Simulation summary

[DFT (r2SCAN)] TiMo2AlC2 MAX phase: energy above the ground-state hull = 5 meV per atom, cohesive energy per atom = 6.31 eV atom⁻¹, DOS at the Fermi level = 0.48 per eV per atom, band-structure Sommerfeld coefficient γ_band = 6.78 mJ/(mol K²), density ρ = 6.67 g/cm3
[DFT (r2SCAN)] ScCuGa (Pnma): energy above the ground-state hull = 0.0 meV per atom, cohesive energy per atom = 4.15 eV atom⁻¹, DOS at the Fermi level = 0.42 per eV per atom, band-structure Sommerfeld coefficient γ_band = 2.94 mJ/(mol K²), density ρ = 6.03 g/cm3